CoNiCuSn2 (P3m1), under biaxial strain of -2% in the (11-20) plane | r²SCAN | density of states within about 0.2 eV of the Fermi level 0.534 states/eV per atom | energy relative to the unstrained cell 9.927 meV/atom | mean in-plane stress, positive in tension -5.326 GPa
Ca3NiN3 (Cmcm) | r²SCAN (remark: doubtful: it includes the strain energy of another functional's geometry) | energy of formation -0.74 eV per atom
Pu2Cl3F2 (C2/m) | r²SCAN | effective density of valence states at 300 K 1.9e+21 per cm³ | distance to the next valence band of its spin 0.27 eV
Ac2HgS4 (I-42d) | HSE06 | computed band gap 2.40 eV